Calculated properties

Sc2Ag12Al7 [P-3, #147]
functional: r2SCAN
ΔE_hull: 59 meV/atom
cohesive energy: 3.36 eV per atom
DOS at the Fermi level: 0.35 per eV per atom
bare linear specific-heat coefficient γ_b: 17.6 mJ/(mol K²)
density: 7.25 g/cm³